Computed values

Cs₂Np₃O₈(SeO₃)₂ (space group P-1), 237Np Mössbauer spectrum by r²SCAN -> ⟨δ⟩ relative to NpAl₂ -48 mm/s